| formula | symmetry | functional | result |
|---|---|---|---|
| WRuNi₂ | I4̄m2 | SG4 | cell volume 99.65 Å³; number of atoms in the cell 8 |
| SrCaAuCu | Amm2 | PET-OMAD-S (machine-learned potential) | unit cell volume (8 atoms) 205.5 Å³ |
| Ca₂LaInO | P4/mmm | DFT (PBEsol) | unit cell volume (Z = 1) 117.5 Å³; volume per atom 23.49 Å³ |
| Au₃SnP₇ | P2₁/m | r²SCAN+rVV10 | unit cell volume (Z = 2) 422.6 Å³ |
| Cd5Se2Te3 | Cm | DFT (PBE) | unit cell volume 672.8 Å³; number of atoms in the cell 20 |
| AuReO₄ | I4₁/a | r2SCAN meta-GGA | unit cell volume 338.4 Å³; number of atoms in the cell 24 |
| NbBeB | Immm | r2SCAN meta-GGA | cell volume (12 atoms) 121.1 Å³; volume per atom 10.09 Å³ |
| TaRh | Pnma | PET-MAD-S 1.6 (machine-learned potential) | volume of the conventional unit cell 253.5 Å³; number of atoms in the cell 16 |